Calculated properties

Formula, Space group, Functional, Remark, Result, expt.
Cl4Li2Pb, I-42d, DFT (r2SCAN), -, energy above hull 38 meV/atom; cohesive energy 3.34 eV/atom; density 3.68 g/cm³; formation energy with spin-orbit coupling -1.698 eV/atom, -
Ga2S3TeZn, P1, DFT (r2SCAN), -, energy above hull 31 meV/atom; cohesive energy 3.37 eV/atom; density 4.34 g/cm³; formation energy with spin-orbit coupling -0.752 eV/atom, -
Ac2O4Pt, Cmce, DFT (r2SCAN), -, energy above hull 32 meV/atom; cohesive energy 6.19 eV/atom; density 10.24 g/cm³; formation energy with spin-orbit coupling -2.740 eV/atom, -
Co2F5, Cc, r2SCAN+U, -, energy above hull 65 meV/atom; density 4.33 g/cm³, -
Li3Y(BO3)2, P21/c, DFT (r2SCAN), -, energy above hull 0.0 meV/atom; cohesive energy 6.01 eV/atom; density 3.08 g/cm³, -
Ca[B(OH)4]2, P-1, r2SCAN+rVV10, -, energy above hull 4 meV/atom; cohesive energy 4.75 eV/atom; density 2.33 g/cm³, density 2.14 g/cm³ (frolovite)
KTP-type AsFO4RbSc, -, DFT (r2SCAN), -, energy above hull 0.0 meV/atom; cohesive energy 5.15 eV/atom; density 3.64 g/cm³, -
C14H19NO, Pc, r2SCAN+rVV10, -, energy above hull 147 meV/atom; cohesive energy 4.69 eV/atom; density 1.26 g/cm³, -
AsGePZn, I212121, DFT (r2SCAN), -, energy above hull 7 meV/atom; cohesive energy 3.15 eV/atom; density 4.78 g/cm³, -
CuMgP, P4/nmm, DFT (r2SCAN), -, energy above hull 19 meV/atom; cohesive energy 3.49 eV/atom; density 4.40 g/cm³, -
BeF3Fr, Pnma, DFT (r2SCAN), -, energy above hull 2 meV/atom; density 4.98 g/cm³; formation energy with spin-orbit coupling -3.346 eV/atom, -
LaN2OTa, P21/c, DFT (r2SCAN), -, energy above hull 0.0 meV/atom; cohesive energy 7.11 eV/atom; density 9.16 g/cm³; formation energy with spin-orbit coupling -2.246 eV/atom, -
C29H33BNO2P, P1, r2SCAN+rVV10, -, energy above hull 217 meV/atom; cohesive energy 4.87 eV/atom; density 1.26 g/cm³, -
Br4Cs2GeI2, I4/mmm, r2SCAN+rVV10, -, energy above hull 19 meV/atom; cohesive energy 2.78 eV/atom; density 4.66 g/cm³; formation energy with spin-orbit coupling -1.175 eV/atom, -
Ga5As3Se3, Pmm2, r2SCAN+rVV10, -, energy above hull 7 meV/atom; cohesive energy 3.50 eV/atom; density 5.17 g/cm³, -
EuF10K5Li2, Pnma, DFT (r2SCAN), -, energy above hull 0.0 meV/atom; cohesive energy 4.27 eV/atom; density 3.41 g/cm³, -
CuIrMg2O6, P21/c, r2SCAN+U, -, energy above hull 47 meV/atom; density 6.41 g/cm³; formation energy with spin-orbit coupling -1.690 eV/atom, -
BiO7Sm3, Cmcm, DFT (r2SCAN), 4f levels left out, energy above hull 0.0 meV/atom; density 7.94 g/cm³; formation energy with spin-orbit coupling -2.888 eV/atom, -
Y2Co(SO4)2(TeO3)2, P-1, r2SCAN+U, -, energy above hull 0.0 meV/atom; density 4.28 g/cm³; formation energy with spin-orbit coupling -2.134 eV/atom, -
Pr2S5Sn, Pbam, DFT (r2SCAN), 4f levels left out, energy above hull 0.0 meV/atom; density 5.19 g/cm³; formation energy with spin-orbit coupling -1.683 eV/atom, "density 5.382 g/cm³ (orthorhombic, from X-ray cell)"
F9MgNi2Tl3, P-3m1, r2SCAN+U, -, energy above hull 2 meV/atom; density 7.51 g/cm³; formation energy with spin-orbit coupling -2.437 eV/atom, -
Cs2CuF4, Cmce, DFT (r2SCAN), -, energy above hull 0.0 meV/atom; cohesive energy 3.80 eV/atom; density 4.93 g/cm³, -
MgO6SnTe, P-31c, DFT (r2SCAN), -, energy above hull 67 meV/atom; cohesive energy 4.46 eV/atom; density 5.77 g/cm³; formation energy with spin-orbit coupling -1.750 eV/atom, -
BeCl15K3Zr6, C2/c, r2SCAN+rVV10, -, energy above hull 0.0 meV/atom; cohesive energy 4.55 eV/atom; density 3.11 g/cm³, -
BaP10Si7, P1, DFT (r2SCAN), -, energy above hull 0.0 meV/atom; cohesive energy 4.18 eV/atom; density 2.87 g/cm³, -
HfNaO5P, C2/c, DFT (r2SCAN), -, energy above hull 17 meV/atom; cohesive energy 6.09 eV/atom; density 5.14 g/cm³; formation energy with spin-orbit coupling -2.964 eV/atom, -
Cr2UTcO8, Cmmm, r2SCAN+U, -, energy above hull 68 meV/atom; density 7.02 g/cm³, -
Na2Sr3NpO6, C2/m, r2SCAN+U, -, energy above hull 21 meV/atom; density 5.70 g/cm³, -
Cl8Cu2NaPa, P-1, r2SCAN+rVV10, -, energy above hull 32 meV/atom; cohesive energy 3.87 eV/atom; density 3.64 g/cm³; formation energy with spin-orbit coupling -1.643 eV/atom, -
CoNa5O2Te, P4/mmm, DFT (r2SCAN), -, energy above hull 0.0 meV/atom; cohesive energy 3.24 eV/atom; density 3.02 g/cm³; formation energy with spin-orbit coupling -1.232 eV/atom, -
Rb2MgMnBr6, R-3m, r2SCAN+U+rVV10, -, energy above hull 14 meV/atom; density 3.99 g/cm³, -
Ga4InS7, Pmn21, r2SCAN+rVV10, -, energy above hull 83 meV/atom; cohesive energy 3.75 eV/atom; density 3.65 g/cm³, -